DFT results

crystal; symmetry; functional; harmonic ZPVE at the HSE06 level [meV/atom]; HSE06 frequency of the lowest cell-doubling zone-boundary mode (imaginary modes shown as negative) [cm⁻¹]; highest phonon frequency calculated with HSE06 [cm⁻¹]
BiMg2O4; Fd-3m; HSE06, harmonic; 61.5; 67; 636